{"compound": "triclinic vanadium molybdenum oxide (V2MoO8)", "space_group": "P1", "system": "chemically ordered, P1", "method": "PBEsol", "remark": "doubtful: a label or description may not fit the structure that was computed", "relative energy vs. Cmm2 ordering [meV/atom]": -9.208}